Q: What does hybrid DFT (HSE06) give for C on O's site next to Zr on Si's site in α-quartz SiO2 (P3221) (remark: the host may rearrange around C_O–Zr_Si(+1))?
A: The net spin moment at charge +1 is 1 μB.

Q: What does hybrid DFT (HSE06) give for a C-for-N substitution adjacent to a vacant N site in sinoite (disilicon dinitride oxide) (remark: C_N–v_N(+1) can rearrange into a lower defect; C_N–v_N can rearrange into a lower defect)?
A: The net spin moment at charge +1 is 1 μB.

Q: What does hybrid DFT (HSE06) give for an Y-for-Zr substitution in zircon-type ZrSiO4?
A: The net spin moment at charge +1 is 2 μB, the net spin moment at charge 0 is 1 μB and the net spin moment at charge -1 is 0 μB.

Task: estimate the hybrid DFT (HSE06) result for a C-for-O substitution adjacent to a La-for-Hf substitution in ordered Hf0.5Zr0.5O2 (Pc) (an ordered alloy).
Answer: net spin moment at charge +1 0 μB, net spin moment at charge -1 0 μB and net spin moment at charge -3 0 μB